According to HSE06, tungsten (P6/mmm, No. 191) has a volume of the unit cell of 48.60 Å³ and a number of atoms in the cell of 3.